At the r2SCAN+rVV10 level, YCl<sub>3</sub> in Pnma, #62 shows a volumetric mass density of 3.49 g/cm³ and a cohesion energy of 4.75 eV/atom. Measurements on YCl3 (C2/m) find a density of 2.67 g/cm³ and a cohesive energy of 4.64 eV per atom (heats of formation).